DFT results

- Fm-3m Cu(100) on I4/mmm Sr4P2O(001): r2SCAN+rVV10 (remark: this method failed a lab check: work of separation) work of separation 1.38 J/m²
- film of TiTe2 (0001) on Ba3SiO5 (112): r2SCAN+rVV10 (remark: this method failed a lab check: work of separation) work of separation 0.38 J/m²
- film of SrCaSi (001) on RuAl2 (101): r2SCAN+rVV10 work of separation 1.69 J/m², shortest interatomic distance across the interface 2.65 angstrom, interfacial dipole -2.64 eV
- I-42d ZnSnAs2(110) on F-43m InP(110): r2SCAN+rVV10 work of separation 1.63 J/m², shortest interatomic distance across the interface 2.34 angstrom, interfacial dipole 0.0456 eV
- Fm-3m Ir(110) on F-43m InSb(110): r2SCAN+rVV10 (remark: this method failed a lab check: work of separation) work of separation 3.14 J/m²
- Sn (100)/N-ended ε-TaN-structured TaN (11−21) interface: r2SCAN+rVV10 work of separation 1.47 J/m², min(W_sep, 2γ_metal) 1.19 J/m², contact angle θ 0 deg, interfacial separation 2.13 angstrom
- film of MgTe (10-10) on TiO2 (100) [P4_2/mnm]: r2SCAN+rVV10 work of separation 0.49 J/m², shortest interatomic distance across the interface 1.99 angstrom, interfacial dipole 0.24 eV
- film of RbHoS2 (0001) on Ge (100), coincidence cell 2: r2SCAN+rVV10 work of separation 0.401 J/m², shortest interatomic distance across the interface 3.56 angstrom, interfacial dipole -3.31 eV
- film of Xe (110) on Ca2Ge (011): r2SCAN+rVV10 work of separation 0.134 J/m², shortest interatomic distance across the interface 3.47 angstrom, interfacial dipole -0.528 eV
- film of Cs2HgO2 (001) on InAs (110), coincidence cell 3: r2SCAN+rVV10 work of separation 0.160 J/m², shortest interatomic distance across the interface 3.67 angstrom, interfacial dipole -1.10 eV
- P6/mmm Li3N(10-10) on F-43m GaAs(111)B, fit 2: r2SCAN+rVV10 work of separation 1.69 J/m², shortest interatomic distance across the interface 1.85 angstrom, interfacial dipole -2.33 eV
- film of YZn (110) on Au (110), coincidence cell 2: r2SCAN+rVV10 work of separation 3.21 J/m², shortest interatomic distance across the interface 2.66 angstrom, work function of YZn minus that of Au -1.26 eV
- film of CsH (100) on Ge (100): r2SCAN+rVV10 work of separation 0.62 J/m², shortest interatomic distance across the interface 1.58 angstrom, interfacial dipole -1.58 eV
- Au(111) on Ga2O3(0001) (corundum structure): r2SCAN+rVV10 (remark: this method failed a lab check: a work of adhesion's change between two substrates) work of separation 0.860 J/m², min(W_sep, 2γ_metal) 0.861 J/m²
- RuAl (110)/CaZrO3 (001) interface: r2SCAN+rVV10 (remark: this method failed a lab check: a work of adhesion's change between two substrates) work of separation 1.47 J/m², min(W_sep, 2γ_metal) 1.47 J/m², contact angle θ 117 deg
- film of YGa2 (0001) on NbSb2 (20-1): r2SCAN+rVV10 work of separation 2.47 J/m², shortest interatomic distance across the interface 2.85 angstrom, work function of YGa2 minus that of NbSb2 -1.30 eV
- film of CuInTe2 (110) on RbPrSe2 (10-14): r2SCAN+rVV10 work of separation 0.44 J/m², shortest interatomic distance across the interface 2.46 angstrom, interfacial dipole 1.27 eV
- I4/m Ga2Te5(101) on Fd-3m Si(100), fit 4: r2SCAN+rVV10 work of separation 1.13 J/m², shortest interatomic distance across the interface 2.39 angstrom, interfacial dipole -0.169 eV
- R-3m KLuS2(0001) on P-3m1 CaMg2N2(0001): r2SCAN+rVV10 work of separation 0.173 J/m², shortest interatomic distance across the interface 3.01 angstrom, interfacial dipole -0.785 eV
- film of NbPd3 (001) on CaZnF4 (001): r2SCAN+rVV10 (remark: this method failed a lab check: work of separation) work of separation 2.01 J/m²
- film of SrH2 (001) on MoSe2 (0001): r2SCAN+rVV10 work of separation 0.345 J/m², shortest interatomic distance across the interface 2.97 angstrom, interfacial dipole -0.225 eV
- film of Th3N4 (01-15) on Bi2S3 (100): r2SCAN+rVV10 work of separation 0.95 J/m², shortest interatomic distance across the interface 2.16 angstrom, interfacial dipole -0.88 eV
- film of ScNiSb (110) on CaMg2As2 (10-11): r2SCAN+rVV10 work of separation 0.943 J/m², shortest interatomic distance across the interface 2.62 angstrom, interfacial dipole 1.21 eV
- film of CdSiAs2 (110) on hexagonal CdS (10-10): r2SCAN+rVV10 work of separation 0.540 J/m², shortest interatomic distance across the interface 2.31 angstrom, interfacial dipole -0.220 eV